Crystal; Symmetry; System; Theory; Remark; Result
amorphous Si3N4; -; S on N's site, mean over sites, Fermi level at the valence band's top, against orthorhombic S8 and N2 molecules; r²SCAN; "the same calculation in HSE06 failed its lab check in oxides; a learned potential made the glass; a lower structure may be missing"; "formation energy (charge +2) 2.03 eV; formation energy (charge +1) 1.69 eV; formation energy (charge 0) 3.54 eV; formation energy (charge -1) 5.87 eV"
tetragonal Rh₂InGa; P4/mmm; -; r²SCAN; -; "colour CIELAB (L*) 74; colour CIELAB (a*) 1; colour CIELAB (b*) -2; colour CIELAB (C*) 3"
tetragonal Ca₂MgZn₃Ge₄; P4̄m2; -; r²SCAN; -; "shear modulus 31.9 GPa; Young's modulus 82.2 GPa; Poisson ratio 0.29; density 4.95 g/cm³; hydrostatic bulk modulus 65.2 GPa; universal anisotropy index 0.42"
tetragonal Ta₅VRe₄; P4/mmm; (001)-oriented surface; r²SCAN; -; surface energy 3.56 J/m2
triclinic C₂₀H₁₄N₄O₄; P1̄; -; r²SCAN+rVV10; -; bulk modulus 14 GPa
monoclinic BaAg₂SiF₈; P2/m; -; r²SCAN; -; highest polar longitudinal frequency 783 cm-1
cubic LaPd₄Ag; F4̄3m; -; r²SCAN; -; "plasma frequency 4.00 eV; rms Fermi velocity 3.55 ×10⁵ m/s; resistivity times mean free path 12.4 ×10⁻¹⁶ Ω m²"
LiSnSbCl6; P312; -; r²SCAN+rVV10; -; "field gradient Vzz (Sb) 1.20 ×10²¹ V/m²; field gradient's asymmetry (Sb) 0.00; quadrupole coupling size (Sb) 15.7 MHz; highest NQR line (Sb) 4.71 MHz; field gradient Vzz (Cl) 11.1 ×10²¹ V/m²; field gradient's asymmetry (Cl) 0.67"